Calculated properties

Task: estimate the r²SCAN result for Ga3Sr3N5 [P-1].
Answer: rms displacement along one axis at 298 K (Sr) 0.092 Å, rms displacement along one axis at 298 K (Ga) 0.071 Å and rms displacement along one axis at 298 K (N) 0.087 Å

Q: What does r²SCAN+SOC give for electrons in ordered Cd0.5Zn0.5SnSb2 [I-4] (remark: The undoped crystal's own electrons and holes change the coefficient by 10 μV/K or more up to 10¹⁸ per cm³ at 300 K, up to 10¹⁹ at 600 K and up to 10¹⁹ at 900 K, and the second set's often at heavier doping and lower temperature too. Those values hang on the gap, and on giving electrons and holes the same relaxation time. r2SCAN usually makes a gap too narrow)?
A: The highest power factor over relaxation time (300 K) is 8.1 ×10¹⁰ W/(m K² s), the highest power factor over relaxation time (600 K) is 28 ×10¹⁰ W/(m K² s) and the highest power factor over relaxation time (900 K) is 52 ×10¹⁰ W/(m K² s).